DFT results

Crystal, Symmetry, Theory, Average distance from Se to its 4 nearest neighbors [Å], Average distance from Te to its 4 nearest neighbors [Å]
Co4P4TeSe3, Pc, HSE06 hybrid DFT, 2.405, 2.451